Computed values

MACE-MPA-0 (machine-learned potential) predicts that W₂VCrN₄ [Pmm2] has a volume of the conventional unit cell (16 atoms) of 148.9 Å³. r2SCAN meta-GGA gives Rb2AlGaSe3S [P1] a cell volume of 250.5 Å³ and a number of formula units Z of 1. DFT (PBE) gives InGaAlP₃ [Imm2] a volume of the unit cell (12 atoms) of 271.0 Å³. r2SCAN meta-GGA predicts that BaLa2Si28N40 [P1] has a unit cell volume of 849.2 Å³ and a number of formula units Z of 1. r2SCAN meta-GGA gives MgLaAg₂Cu₂ [P-3m1] a unit-cell volume (Z = 1) of 118.9 Å³ and a volume per atom of 19.81 Å³. r2SCAN+U gives orthorhombic LaFeO3 [Pnma] a unit cell volume (Z = 4) of 244.4 Å³. DFT (PBEsol) gives beta-LiAg [Pm-3m] a conventional cell volume of 30.06 Å³ and a number of formula units Z of 1. rev-vdW-DF2 gives ordered Hf₀.₅Zr₀.₅Hg [P4mm] a volume of the conventional unit cell (4 atoms) of 86.71 Å³ and a volume per atom of 21.68 Å³. r2SCAN meta-GGA predicts that BaGeSi₃O₉ [P-6c2] has a conventional cell volume of 360.9 Å³, a number of formula units Z of 2 and a volume per atom of 12.89 Å³. r2SCAN+rVV10 predicts that CsGeSbBr₆ [P312] has a unit cell volume of 359.0 Å³ and a number of formula units Z of 1. r2SCAN meta-GGA gives Y5ScIn6 [Immm] a unit-cell volume (Z = 2) of 618.2 Å³. DFT-LDA predicts that CaS₃ [P-42₁m] has a unit cell volume (8 atoms) of 148.9 Å³.